DFT results

crystal; space group; theory; result
Hf₃Pd₄Si₄W; No. 6; SevenNet-0 (machine-learned potential); "cell volume 189.4 Å³; number of atoms in the cell 12; volume per atom 15.79 Å³"
alpha-vanadium pentoxide; No. 59; PET-OMAD-S (machine-learned potential); cell volume (Z = 2) 179.8 Å³
As₂MoRu; No. 31; r2SCAN; cell volume (8 atoms) 125.3 Å³
Cl₆MoPb; No. 15; r²SCAN+U+rVV10; "cell volume 819.5 Å³; number of atoms in the cell 32"
perovskite-type BRh₃Sc; -; PBEsol; cell volume (5 atoms) 67.45 Å³
Hf₅Sn₃; No. 193; r2SCAN; cell volume (Z = 2) 349.1 Å³
CaZn₅; No. 191; r2SCAN; "cell volume 102.1 Å³; number of formula units Z 1"
CoGaMnRh; No. 216; r2SCAN; "cell volume 205.6 Å³; number of atoms in the cell 16; volume per atom 12.85 Å³"